Computed values

Formula; Space group; Functional; Remark; Result
tetragonal Co4WTa5; P4/mmm; EAM (force field); -; "unit cell volume 147.7 Å³; number of formula units Z 1"
cubic SrBa3O4; Pm-3m; DFT (LDA); -; "volume of the unit cell 154.2 Å³; number of formula units Z 1"
monoclinic GaRu3; C2; DFT-r2SCAN; -; unit cell volume (48 atoms) 658.1 Å³
hexagonal WMoC2; P-6m2; MACE-MPA-0 (machine-learned potential); -; "unit cell volume 41.05 Å³; number of formula units Z 1"
MnAl5; P-62m; DFT-r2SCAN; -; volume of the conventional unit cell (Z = 1) 84.02 Å³
rhombohedral ordered In0.6Al0.4N; R3m; DFT-r2SCAN; -; unit cell volume (hexagonal axes, 30 atoms) 404.1 Å³
orthorhombic Tl6Co6Zr; Immm; DFT-PBE; -; "volume of the unit cell 458.9 Å³; number of atoms in the cell 26"
Na6CdCl8; Fm-3m; PBE+D3; -; "volume of the conventional unit cell 1430 Å³; number of formula units Z 4"
tetragonal Al3Pt4PdSr2; P-4m2; DFT-r2SCAN; -; "volume of the unit cell 195.3 Å³; number of formula units Z 1"
monoclinic Al3GaN4; Cm; PET-OMAD-S (machine-learned potential); -; "cell volume 171.2 Å³; number of formula units Z 2"
cubic perovskite MgKF3; -; DFT-r2SCAN; -; "unit cell volume (Z = 1) 62.65 Å³; volume per atom 12.53 Å³"
Cd2Be2S3Se; Amm2; optB86b-vdW; -; "cell volume 321.7 Å³; number of atoms in the cell 16"
rhombohedral Nb3Cr3Si2; R32; DFT-PBEsol; -; "volume of the conventional unit cell (hexagonal axes) 329.3 Å³; number of atoms in the cell 24"
cubic InRh7; Fm-3m; DFT-r2SCAN; -; "cell volume 459.2 Å³; number of formula units Z 4; volume per atom 14.35 Å³"
Mg5SeS4; I4/m; r2SCAN+rVV10; -; "cell volume V 360.6 Å³; number of formula units Z 2; volume per atom 18.03 Å³"
tetragonal GaZn2CuTe4; I-42m; r2SCAN+D3(BJ)-ATM; -; "unit cell volume 440.7 Å³; number of formula units Z 2; volume per atom 27.54 Å³"
Sr5NbV3O15; P3m1; DFT-HSE06; -; conventional cell volume (Z = 1) 292.5 Å³
rhombohedral AlNaSe2; R-3m; MACE-MPA-0 (machine-learned potential); -; "cell volume (hexagonal axes) 253.0 Å³; number of atoms in the cell 12; volume per atom 21.08 Å³"
MnCo3Se4; P-43m; DFT-HSE06; doubtful; conventional cell volume (8 atoms) 195.3 Å³
LiNb3O8; Cm; DFT-r2SCAN; -; "unit cell volume 319.7 Å³; number of formula units Z 2; volume per atom 13.32 Å³"
Au2Pd3Sn2; C2/m; DFT-r2SCAN; -; unit cell volume (14 atoms) 244.9 Å³
rhombohedral Cr2PbK2O8; R-3m; DFT-r2SCAN; -; "conventional cell volume (hexagonal axes) 586.2 Å³; number of formula units Z 3"
olivine MnLiPO4; -; PBE+D3; D3 may have made this false; unit-cell volume (28 atoms) 298.8 Å³
hexagonal Sn2Mn3Ti3; P-6m2; DFT-PBE; doubtful; "cell volume 131.9 Å³; number of formula units Z 1"
cubic Zr3ScC; Pm-3m; SOGGA11; -; "unit cell volume 101.0 Å³; number of formula units Z 1"
rhombohedral ordered Si0.5Sn0.5; R-3m; DFT-r2SCAN; -; "volume of the unit cell (hexagonal axes, 12 atoms) 325.3 Å³; volume per atom 27.11 Å³"
tetragonal ZrMoCN; P4/mmm; DFT-PBEsol; -; "unit cell volume 44.17 Å³; number of atoms in the cell 4; volume per atom 11.04 Å³"
Al2TeSe; R3m; DFT (LDA); -; cell volume (hexagonal axes, 12 atoms) 319.9 Å³
monoclinic In2Sr2O2Te3; C2/m; DFT-HSE06; -; unit cell volume (Z = 2) 469.5 Å³
monoclinic GaIn5P6; Pm; DFT-PBEsol; -; "unit cell volume 293.5 Å³; number of formula units Z 1"
orthorhombic ZnHo2BaO5; Pnma; HSEsol; -; "volume of the conventional unit cell 475.9 Å³; number of formula units Z 4; volume per atom 13.22 Å³"
trigonal Cd8Si25C25; P3m1; DFT-PBEsol; -; "volume of the unit cell 682.1 Å³; number of atoms in the cell 58"